Simulation summary

cubic Co2NbSn (Fm-3m, No. 225); DFT-r2SCAN; ratio of absorption cross-section to particle volume for a small sphere suspended in water at wavelengths of 400 to 700 nm 6.8 μm²/μm³; ratio of absorption cross-section to particle volume for a small sphere suspended in water at wavelengths of 700 to 1350 nm 2.5 μm²/μm³